Sr2Mn3As2O2 (I4/mmm), (100) surface, 3.9 Å film by HSE06 => degree of spin polarisation around E_F 39.83 %, highest spin moment of any atom 4.038 μ_B